Computed values

crystal; space group; method; result
cubic GaP; -; DFT (PBE); unit cell volume (Z = 4) 170.5 Å³
La4Lu3ScO12; P-1; DFT (PBEsol); "unit cell volume 281.0 Å³; number of formula units Z 1"
Mg5NiIn; P4/mmm; MACE-MPA-0 (machine-learned potential); unit cell volume (Z = 1) 147.8 Å³
Pt2AuCu3Pd2; Fmmm; EAM (force field); unit cell volume (Z = 4) 440.5 Å³
Ti3Pb; P63/mmc; DFT (PBEsol); "unit cell volume 143.6 Å³; number of atoms in the cell 8"
Ti5CN4; R-3m; optB86b-vdW; "unit cell volume (hexagonal axes) 286.5 Å³; number of atoms in the cell 30"
K2MoF6; C2/m; r2SCAN+U; "unit cell volume 339.5 Å³; number of formula units Z 2; volume per atom 18.86 Å³"
ordered Hg0.25Cd0.75S0.5Te0.5; P3m1; r2SCAN meta-GGA; "unit cell volume 241.6 Å³; number of atoms in the cell 8; volume per atom 30.20 Å³"
La3ScO; Pm-3m; DFT-LDA; "unit cell volume 124.0 Å³; number of formula units Z 1"
Ba; Im-3m; mBEEF; "unit cell volume (2 atoms) 133.6 Å³; volume per atom 66.78 Å³"
LaAlGeO5; C2/c; OFR2; "unit cell volume 379.7 Å³; number of atoms in the cell 32; volume per atom 11.87 Å³"
CsCu2P; I41/amd; DFT (PBEsol); "unit cell volume (Z = 4) 470.5 Å³; volume per atom 29.41 Å³"
Ti3NbAl2; P-3m1; r2SCAN meta-GGA; "unit cell volume 99.36 Å³; number of atoms in the cell 6"
TlLaOSe; P21/m; r2SCAN meta-GGA; "unit cell volume 204.6 Å³; number of formula units Z 2"
Sr2Ni5PdSn; Cm; r2SCAN meta-GGA; "unit cell volume 315.1 Å³; number of formula units Z 2"
Ba2Nb5O9; P4/mmm; r2SCAN+rVV10; "unit cell volume 212.2 Å³; number of formula units Z 1"
MgSc3O; Pm-3m; r2SCAN-L; unit cell volume (Z = 1) 89.40 Å³
LiLuSi2O6; C2/c; DFT (PBE); "unit cell volume 485.6 Å³; number of atoms in the cell 40"
BaIrCu2; R-3m; HISS; unit cell volume (hexagonal axes, Z = 3) 259.3 Å³
Ge2IrSi21O48; C2; r2SCAN meta-GGA; unit cell volume (144 atoms) 1842 Å³
Ca3CePt4; Pm; r2SCAN meta-GGA; "unit cell volume 184.6 Å³; number of formula units Z 1"
Mg2CdHgSe4; I-4; MACE-MPA-0 (machine-learned potential); "unit cell volume 461.0 Å³; number of formula units Z 2; volume per atom 28.81 Å³"
LuWO4; P-1; r2SCAN+U; "unit cell volume 148.4 Å³; number of formula units Z 2"
CoAl4; I4/mmm; r2SCAN meta-GGA; unit cell volume (10 atoms) 141.2 Å³